Calculated properties

Calculations on Ni₂Fe₃Nb(PO₄)₆ (R3, rhombohedral) with r2SCAN+U yield a magnetic moment of 1.00 μB/formula unit. With r2SCAN+rVV10, we obtain for Sr2CuO2Br2 (I4/mmm) a magnetic moment of 0.00 μB/formula unit. With DFT-HSE06, we obtain for FeIr₃ (I4/mmm, tetragonal) a magnetic moment of 3.87 μB/formula unit. Calculations on Ni₂ScSbO₆ (R3, rhombohedral) with r2SCAN+U yield a magnetic moment of 0.00 μB/formula unit.